Calculated properties

Cu2HgSnTe3S (space group Cm) by r²SCAN+rVV10 => unit-cell volume (Z = 2) 437.8 Å³, volume per atom 27.36 Å³
Bi2OTa2 (space group P1) by r²SCAN+rVV10 => unit-cell volume 1825 Å³, number of formula units Z 16
MnS2 (space group Pa-3) by PET-OMat-S (machine-learned potential) => unit-cell volume (Z = 4) 163.7 Å³
F6Na2Ti (space group P-31m) by MS-B86bl => unit-cell volume 124.8 Å³, number of formula units Z 1